Computed values

At the LDA level, InTe2 in P-3m1 shows a cell volume (Z = 1) of 85.92 Å³.
At the Stillinger-Weber (force field) level, monoclinic Cd$_{3}$Hg$_{3}$S$_{2}$SeTe$_{3}$ in Cm shows a cell volume (Z = 2) of 713.0 Å³.
At the r2SCAN level, orthorhombic Al$_{2}$Ga$_{3}$Zr$_{3}$ in Pmmm shows a cell volume of 145.1 Å³ and a number of atoms in the cell of 8.
According to PBEsol, tetragonal Au$_{4}$Cu$_{3}$Hg in I4/mmm has a unit cell volume (Z = 2) of 245.6 Å³ and a volume per atom of 15.35 Å³.
At the r2SCAN level, Ti3NbMoGe3 in P4mm shows a conventional cell volume of 130.4 Å³ and a number of formula units Z of 1.
At the r²SCAN+rVV10 level, orthorhombic InOBr (indium oxybromide) in Pmmn shows a unit-cell volume of 127.4 Å³ and a number of formula units Z of 2.
At the r²SCAN+rVV10 level, Cs3Ca2MgBi3 in Cmme shows a volume of the conventional unit cell of 1517 Å³, a number of formula units Z of 4 and a volume per atom of 42.13 Å³.
According to r²SCAN+rVV10, trigonal F$_{2}$LiNa in P3m1 has a conventional cell volume of 45.24 Å³ and a number of formula units Z of 1.